ReWLi₂N₄(100) surface [Pmma], slab: large | RPBE | hydrogen adsorption energy calculated with the RPBE functional -1.20 eV
Zr₂Ge₂SbTe(001) surface [Pmma], slab: large | RPBE | hydrogen adsorption energy calculated with the RPBE functional 0.16 eV | RPBE Ead(OH) 0.44 eV | difference in adsorption energy (H minus OH) calculated with the RPBE functional -0.28 eV
Ni₃ScSi₂(113̄) surface [C2/m] | RPBE | hydrogen adsorption energy calculated with the RPBE functional -0.579 eV | RPBE Ead(CO) -1.51 eV | difference in adsorption energy (H minus CO) calculated with the RPBE functional 0.93 eV
Co2MnGa [P4/mmm], (100) surface, slab: large | RPBE | hydrogen adsorption energy calculated with the RPBE functional -0.67 eV | sulfur adsorption energy calculated with the RPBE functional -2.47 eV | difference in energy of adsorption (H minus S) at the GGA-RPBE level 1.80 eV